Simulation summary

According to DFT (r2SCAN), YIr4Ge6 (I-42m) has a mean Bader basin volume (Y) of 15.0 Å³, a mean Bader basin volume (Ir) of 20.6 Å³ and a mean Bader basin volume (Ge) of 16.3 Å³.

According to DFT (r2SCAN), the Pt-Cu-Sn compound PtCu2Sn8 (#12) has a mean Bader basin volume (Pt) of 23.1 Å³, a mean Bader basin volume (Cu) of 15.7 Å³ and a mean Bader basin volume (Sn) of 26.6 Å³.

At the r2SCAN+rVV10 level, rubidium thallium chloride (Rb3TlCl6) (#14) shows a mean Bader basin volume (Rb) of 27.9 Å³, a mean Bader basin volume (Tl) of 17.5 Å³ and a mean Bader basin volume (Cl) of 33.4 Å³.

According to r2SCAN+rVV10, Cs2MgBr4 (I4/mmm) has a mean Bader basin volume (Cs) of 38.7 Å³, a mean Bader basin volume (Mg) of 6.0 Å³ and a mean Bader basin volume (Br) of 39.8 Å³.

According to DFT (r2SCAN), Pr3Al4Si6 (P-3m1) has a mean Bader basin volume (Pr) of 21.5 Å³, a mean Bader basin volume (Al) of 8.4 Å³ and a mean Bader basin volume (Si) of 29.6 Å³.

According to DFT (r2SCAN), Mg2Au2Al3 (C2/m) has a mean Bader basin volume (Mg) of 6.6 Å³, a mean Bader basin volume (Au) of 37.4 Å³ and a mean Bader basin volume (Al) of 12.9 Å³.

According to DFT (r2SCAN), ThH2Po (#59) has a mean Bader basin volume (Th) of 21.2 Å³, a mean Bader basin volume (H) of 6.9 Å³ and a mean Bader basin volume (Po) of 35.5 Å³.

At the r2SCAN+rVV10 level, barium magnesium uranium sulfide (Ba2MgUS6) (#14) shows a mean Bader basin volume (Ba) of 26.7 Å³, a mean Bader basin volume (Mg) of 5.6 Å³, a mean Bader basin volume (U) of 16.9 Å³ and a mean Bader basin volume (S) of 29.3 Å³.

At the DFT (r2SCAN) level, the La-Mg-Ni compound La4Mg3Ni2 (#10) shows a mean Bader basin volume (La) of 28.5 Å³, a mean Bader basin volume (Mg) of 26.7 Å³ and a mean Bader basin volume (Ni) of 24.9 Å³.

At the DFT (r2SCAN) level, Ba2Nb6O21Te2 (#12) shows a mean Bader basin volume (Ba) of 24.4 Å³, a mean Bader basin volume (Nb) of 9.2 Å³, a mean Bader basin volume (Te) of 17.3 Å³ and a mean Bader basin volume (O) of 14.9 Å³.

According to r2SCAN+rVV10, C12H16CoN2O8 (#44) has a mean Bader basin volume (N) of 12.3 Å³, a mean Bader basin volume (H) of 3.6 Å³, a mean Bader basin volume (Co) of 9.0 Å³, a mean Bader basin volume (C) of 9.6 Å³ and a mean Bader basin volume (O) of 16.6 Å³.

At the DFT (r2SCAN) level, gadolinium iron boride (Gd5Fe2B6) (#166) shows a mean Bader basin volume (Gd) of 23.6 Å³, a mean Bader basin volume (Fe) of 16.4 Å³ and a mean Bader basin volume (B) of 8.8 Å³.